At the r2SCAN+rVV10 level, the (102) surface of Sc3InS (Pnma) shows a surface energy of 1.39 J/m2.
At the r2SCAN with HSE06 band edges level, a substitutional carbon impurity at the oxygen site (C$_{\mathrm{O}}$) in alpha-dibismuth trimolybdenum dodecaoxide (site 4e at 0.38 0.21 0.43) shows a unpaired electrons (charge +4) of 0.00, a unpaired electrons (charge +3) of 1, a unpaired electrons (charge +2) of 0.00, a unpaired electrons (charge 0) of 0.00 and a unpaired electrons (charge -2) of 0.00.
According to DFT (r2SCAN), Ga3 In4 Sn2 (C2/c) has a mean Bader charge (In) of 0.12 e, a mean Bader charge (Ga) of -0.08 e and a mean Bader charge (Sn) of -0.11 e.
At the PET-OMAD-S (machine-learned potential) level, Ga2 N1 P1 (P4/mmm) (+1.2% biaxial strain in the (001) plane) shows a lowest optical phonon at the zone centre (negative if imaginary) of -252.3 cm⁻¹.
At the DFT (r2SCAN) level, As2 Si1 Ti6 (P$\bar{6}$2m) shows an interband ε2 (0.5 eV) of 45, an interband ε2 (0.75 eV) of 44, an interband ε2 (1 eV) of 40, an interband ε2 (1.25 eV) of 42, an interband ε2 (1.5 eV) of 43 and an interband ε2 (2 eV) of 19.
At the hybrid DFT (HSE06) level, As4 Fe3 Mg3 O16 (P2$_{1}$/c) shows a calculated band gap of 2.81 eV.
According to r2SCAN+rVV10, Ga2Te2Se (Cc) (at 300 K) has a cubic forces at classical thermal displacements percent of harmonic of 18, a four phonon percent of heat carrying phonons scattering of 17 and a tunnelling percent of conductivity of 3.
At the the study of adsorption in HSE06+D4 (starting from r2SCAN's structures) level, Ga2 Sm2 Te1 (01$\bar{1}$5) (R$\bar{3}$m) shows an adsorption energy of O by HSE06+D4 of -1.46 eV, an adsorption energy of S by HSE06+D4 of -2.42 eV and an adsorption energy of O less that of S by HSE06+D4 of 0.957 eV.